Computed values

Mg6Pt2Sn (Immm)
functional: r2SCAN
ε′(633 nm): -19
imaginary permittivity ε″ at 633 nm: 17

Sr3Mg4Ge4 (Immm)
functional: r2SCAN
ε′(633 nm): 23
imaginary permittivity ε″ at 633 nm: 18

Ba2CaGa2 (R-3m, #166)
functional: r2SCAN
ε′(633 nm): 4.2
imaginary permittivity ε″ at 633 nm: 14

Chevrel phase InMo6Se8
functional: r2SCAN
ε′(633 nm): 16
imaginary permittivity ε″ at 633 nm: 10

ThGeS (I4/mmm, #139)
functional: r2SCAN
ε′(633 nm): 6.9
imaginary permittivity ε″ at 633 nm: 8.7

Lu6Cu23 (Fm-3m)
functional: r2SCAN
ε′(633 nm): -9.3
imaginary permittivity ε″ at 633 nm: 11

RuRh2Zn (P4/mmm, #123)
functional: r2SCAN
ε′(633 nm): -13
imaginary permittivity ε″ at 633 nm: 38

ScMgIr2 (P4/mmm)
functional: r2SCAN
ε′(633 nm): -1.0
imaginary permittivity ε″ at 633 nm: 20

Mg2Ni12P7 (P-3, #147)
functional: r2SCAN
ε′(633 nm): -1.4
imaginary permittivity ε″ at 633 nm: 17

PdAg2Bi (F-43m, #216)
functional: r2SCAN
ε′(633 nm): -4.8
imaginary permittivity ε″ at 633 nm: 22

Ti6PtGa (Pm-3)
functional: r2SCAN
ε′(633 nm): -14
imaginary permittivity ε″ at 633 nm: 19

ZrNi2B2 (Cmc21)
functional: r2SCAN
ε′(633 nm): -2.3
imaginary permittivity ε″ at 633 nm: 23

Mg3Pd12Zn (P4/mmm, #123)
functional: r2SCAN
ε′(633 nm): -5.5
imaginary permittivity ε″ at 633 nm: 17

Zr2O (P-3m1, #164)
functional: r2SCAN
ε′(633 nm): 2.0
imaginary permittivity ε″ at 633 nm: 18

NaYPd6O8 (Pm-3)
functional: r2SCAN
ε′(633 nm): 0.57
imaginary permittivity ε″ at 633 nm: 13

Sr3LaCu2O8 (Amm2, #38)
functional: r2SCAN
ε′(633 nm): 1.8
imaginary permittivity ε″ at 633 nm: 4.0

YInAl (P-6m2)
functional: r2SCAN
ε′(633 nm): 4.3
imaginary permittivity ε″ at 633 nm: 22

La6InSe5 (C2/m)
functional: r2SCAN+rVV10
ε′(633 nm): 0.64
imaginary permittivity ε″ at 633 nm: 6.1

Ho5Rh3 (P63/mcm, #193)
functional: r2SCAN
ε′(633 nm): -0.88
imaginary permittivity ε″ at 633 nm: 19

Pd6Cu5Sn (Cmmm)
functional: r2SCAN
ε′(633 nm): -9.4
imaginary permittivity ε″ at 633 nm: 17

YPdPb (P-62m, #189)
functional: r2SCAN
ε′(633 nm): -2.0
imaginary permittivity ε″ at 633 nm: 21

WIr2Zn2 (Cmmm, #65)
functional: r2SCAN
ε′(633 nm): -0.81
imaginary permittivity ε″ at 633 nm: 29

CaLa2MgO (P4/mmm, #123)
functional: r2SCAN+rVV10
ε′(633 nm): -6.2
imaginary permittivity ε″ at 633 nm: 14

HfTiC (Pmmn, #59)
functional: r2SCAN
ε′(633 nm): 3.4
imaginary permittivity ε″ at 633 nm: 15